Computed values

ScGa(BO3)2 (R-3); r2SCAN meta-GGA; vibrational free energy at 50 K: 102 meV per atom; vibrational free energy at 100 K: 101 meV per atom; vibrational free energy at 200 K: 96 meV per atom; vibrational free energy at 298 K: 86 meV per atom; vibrational free energy at 600 K: 24 meV per atom; vibrational free energy at 1000 K: -107 meV per atom
thorium oxytelluride (No. 129); r2SCAN+rVV10; vibrational free energy at 50 K: 35 meV per atom; vibrational free energy at 100 K: 30 meV per atom; vibrational free energy at 200 K: 11 meV per atom; vibrational free energy at 298 K: -19 meV per atom; vibrational free energy at 600 K: -152 meV per atom; vibrational free energy at 1000 K: -387 meV per atom
spinel cobalt chromite (No. 227); r2SCAN+U; vibrational free energy at 50 K: 76 meV per atom; vibrational free energy at 100 K: 75 meV per atom; vibrational free energy at 200 K: 69 meV per atom; vibrational free energy at 298 K: 58 meV per atom; vibrational free energy at 600 K: -13 meV per atom; vibrational free energy at 1000 K: -161 meV per atom
Bi4SnTe7 (No. 164); r2SCAN+rVV10; vibrational free energy at 50 K: 13 meV per atom; vibrational free energy at 100 K: 4 meV per atom; vibrational free energy at 200 K: -31 meV per atom; vibrational free energy at 298 K: -77 meV per atom; vibrational free energy at 600 K: -265 meV per atom; vibrational free energy at 1000 K: -573 meV per atom
Ca3Mg2Cu2Sb4 (No. 164); r2SCAN+rVV10; vibrational free energy at 50 K: 27 meV per atom; vibrational free energy at 100 K: 22 meV per atom; vibrational free energy at 200 K: 0.0 meV per atom; vibrational free energy at 298 K: -34 meV per atom; vibrational free energy at 600 K: -179 meV per atom; vibrational free energy at 1000 K: -431 meV per atom
LiMn3(HSeO3)6(SeO3)2 (No. 148); r2SCAN+U; vibrational free energy at 50 K: 103 meV per atom; vibrational free energy at 100 K: 101 meV per atom; vibrational free energy at 200 K: 91 meV per atom; vibrational free energy at 298 K: 74 meV per atom; vibrational free energy at 600 K: -8 meV per atom; vibrational free energy at 1000 K: -167 meV per atom
Y2Cu2O2TeS (No. 99); r2SCAN meta-GGA; vibrational free energy at 50 K: 39 meV per atom; vibrational free energy at 100 K: 35 meV per atom; vibrational free energy at 200 K: 17 meV per atom; vibrational free energy at 298 K: -11 meV per atom; vibrational free energy at 600 K: -138 meV per atom; vibrational free energy at 1000 K: -365 meV per atom
BaCuSb (No. 194); r2SCAN+rVV10; vibrational free energy at 50 K: 19 meV per atom; vibrational free energy at 100 K: 12 meV per atom; vibrational free energy at 200 K: -16 meV per atom; vibrational free energy at 298 K: -56 meV per atom; vibrational free energy at 600 K: -223 meV per atom; vibrational free energy at 1000 K: -505 meV per atom